DFT results

formula  space group  case  theory  result  expt.
CsRb₃AuI₃  Pm-3m  -  r2SCAN+rVV10  ρ 4.06 g/cm^3; decomposition energy (negative if stable) 64 meV atom⁻¹; cohesive energy of the solid 2.74 eV per atom  -
molybdenum triboride  R-3m  -  time-dependent LDA  TDDFT principal electron energy-loss peak position 24.5 eV  -
BaSn₂P₂  P6₃/mmc  no spin  r2SCAN  volume 28 A^3/atom  -
K₄Cu₃O₆  Cm  -  r2SCAN  maximum atomic magnetic moment μ_max 0.56 μ_B; saturation magnetisation μ_0M_s 0.05 T; energy by which FM order is favored over the best competing order 3 meV per magnetic atom  -
Fe₂F₅  P-1  -  r2SCAN+U  maximum atomic magnetic moment μ_max 3.99 μ_B; saturation magnetisation μ_0M_s 0.14 T; energy by which FM order is favored over the best competing order -58 meV per magnetic atom  -
Cu2AsPS2  C2221  -  r2SCAN  ε_∞ 13.64; lowest zone-center optical phonon frequency 61 cm⁻¹; top of the phonon spectrum at Γ with the LO–TO correction applied 434 cm⁻¹; 1/ε_∞ − 1/ε_0 0.0074  -
trigonal GST  -  -  r2SCAN+rVV10  calculated smallest direct gap 0.30 eV  optical gap = 0.5 eV (hexagonal)
Cs₂PtP₂  Cmcm  -  r2SCAN  clamped-ion permittivity ε_∞ computed with the r2SCAN functional 6.56  -